V2MnK2O7 in No. 113 was studied in r²SCAN+U, where its Weiss temperature θ_W equals -3.5 K.

NiAs-type titanium monoselenide was studied in DFT-r2SCAN, where its Weiss temperature θ_W equals -373 K.

Within DFT-r2SCAN, Gd2BO3F3 in No. 14 is found to have a Weiss temperature θ_W of -0.60 K.

Within r²SCAN+U+rVV10, Tl2HgMnCl6 in C2/m is found to have a Weiss temperature θ_W of -89 K.

copper(II) thiocyanate in No. 2 was studied in r²SCAN+rVV10, where its Weiss temperature θ_W equals -121 K.

Within DFT-r2SCAN, Zr2CoBi in P21/m is found to have a Weiss temperature θ_W of -238 K.

CrFeMnO4 in No. 91 was studied in DFT-r2SCAN, where its Weiss temperature θ_W equals -724 K.

C2H8Cl2CoN4S2 in No. 9 was studied in r²SCAN+rVV10, where its Weiss temperature θ_W equals -0.87 K.

Within r²SCAN+U, NiBi2O6 in No. 136 is found to have a Weiss temperature θ_W of -36 K.

Within r²SCAN+U, AlFeMgO4 in No. 91 is found to have a Weiss temperature θ_W of -108 K.

Within DFT-r2SCAN, CoTaWO6 in P42nm is found to have a Weiss temperature θ_W of -80 K.

VP4O12 in C2/c was studied in r²SCAN+U, where its Weiss temperature θ_W equals -1.1 K.

Within r²SCAN+U+rVV10, Mo2OF8 in No. 12 is found to have a Weiss temperature θ_W of 569 K.

Rb2Co(SO4)2·6H2O in P21/c was studied in r²SCAN+U, where its Weiss temperature θ_W equals 0.048 K.

Hf2CoCaN4 in No. 63 was studied in DFT-r2SCAN, where its Weiss temperature θ_W equals -404 K.

RuCdRa2O6 in No. 225 was studied in DFT-r2SCAN (remark: With all its spins parallel, the crystal lies 3.7 meV per spin above this order in r2SCAN, which is far more than in the model. So its spins don't follow the model, and none of these values can be relied on), where its Weiss temperature θ_W equals 79 K.